Calculated properties

r2SCAN and r2SCAN+rVV10 run on ZnGa₂Te₃Se in P1 (remark: signs depend on the cell's orientation) finished: electrons' part of the Pockels coefficient (r41) = 4.40 pm/V, electrons' part of the Pockels coefficient (r63) = 4.47 pm/V, electrons' part of the Pockels coefficient (r52) = 4.36 pm/V, electrons' part of the Pockels coefficient (r23) = 0.87 pm/V, electrons' part of the Pockels coefficient (r42) = 0.92 pm/V, electrons' part of the Pockels coefficient (r51) = -0.29 pm/V
r2SCAN+U run on Zn₂FeAl₃O₈ in R3̄m finished: calculated least direct gap = 2.72 eV
LDA (VWN) run on Hf3Pd2Al3 in P-62m, -3% uniaxial strain along [1-100] finished: calculated band gap = 0.0 eV
r2SCAN with HSE06 band edges run on Sb2(SO4)3 in P21/c, Sn on Sb's site, site 4e at 0.12 0.2 0.44 finished: zero phonon line (electron capture at charge 0) = 3.79 eV, relaxation energy (electron capture at charge 0) = 1.54 eV, mean phonon energy (electron capture at charge 0) = 74 meV, classical barrier to nonradiative capture (electron capture at charge 0) = 0.82 eV, emission peak if radiative (electron capture at charge 0) = 2.25 eV, emission width at 300 K (electron capture at charge 0) = 0.84 eV
r²SCAN run on corundum-type In₂S₃ finished: band gap's slope at 300 K = -0.58 meV/K, band gap's zero point shift = -136 meV, band gap's shift at 300 K = -249 meV, band gap's change from 0 to 300 K = -113 meV, mean electronic permittivity = 7.90; vs observed: In2S3 (I41/amd): electronic permittivity = 6.5
r²SCAN run on PdPtZn₂ in P4/mmm finished: volume = 14 Å³ per atom
r2SCAN+U run on Fe2W2O9 in Cmc21 finished: magnetisation with spins free to turn = 0.00 T, net moment per magnetic atom with spins free to turn = 0.00 μB
HSE run on alpha-quartz SiO2 in P3221, interstitial Cu finished: net spin moment (charge +2) = 1 μB, net spin moment (charge +1) = 0 μB
r²SCAN run on Au2MnAl in P4/mmm finished: log moment slope with log volume = 0.40, hydrostatic bulk modulus = 133 GPa
r2SCAN+rVV10 run on film of MgTiO₃ (101̄4) [R3̄] on Bi₄Si₃O₁₂ (110) [I4̄3d] finished: work of separation = 0.92 J/m², shortest distance across = 2.00 Å, interface dipole = 0.11 eV
r2SCAN+D3(BJ) run on AgLa₂C₃O₉F in P6̄m2 (remark: doubtful) finished: hole mass (harmonic mean over directions) = 1.991 m_e
r2SCAN+rVV10 run on CuGeO₃ in C2/m finished: hole density of states mass = 8.8 m_e, effective density of valence states at 300 K = 6.6e+20 per cm³, distance to the next valence band of its spin = 0.00 eV